Hf3W2Tc4Zn (P4/mmm) by a learned potential, quasi-harmonic to first order, on a structure that the potential relaxed and DFT didn't -> average linear thermal expansion coefficient at room temperature (machine-learning potential) 6.1 ppm/K, average linear CTE (300–1000 K, MLIP) 6.4 ppm/K, average Grüneisen parameter at room temperature from a machine-learning potential 1.60, thermal pressure coefficient at room temperature from a machine-learning potential 3.80 MPa/K, α_a(300 K) from a machine-learned interatomic potential 5.2 ppm/K, linear thermal expansion coefficient along the b axis at room temperature from a machine-learned potential 5.2 ppm/K